According to r²SCAN+rVV10, RbNaPb2I6 in R3 has a V_zz at the Rb nucleus of 1.88 ×10²¹ V/m², a rubidium electric field gradient (EFG) asymmetry parameter of 0.00, a Rb quadrupolar coupling magnitude of 6.08 MHz, a maximum rubidium nuclear quadrupole resonance (NQR) frequency of 3.04 MHz, a V_zz at the Na nucleus of 0.079 ×10²¹ V/m² and a sodium electric field gradient (EFG) asymmetry parameter of 0.00. According to r2SCAN meta-GGA, SrInF5 in C2/c has an In 5s orbital occupancy per atom of 0.4, an occupied In 5s band centre relative to the VBM of -4.20 eV, an In 5p orbital occupancy per atom of 0.5, an occupied In 5p band centre relative to the VBM of -2.63 eV, a F 2p orbital occupancy per atom of 5.7 and an occupied F 2p band centre relative to the VBM of -1.39 eV. At the r2SCAN meta-GGA level, Sc2Pd2Au in C2/c shows a Pd quadrupolar coupling magnitude of 200 MHz and a maximum palladium nuclear quadrupole resonance (NQR) frequency of 56.7 MHz. At the r²SCAN+rVV10 level, Sr3Ca2Ir in C2/c shows a spin contribution to the total magnetic moment with SOC of 0.21 μB per formula unit.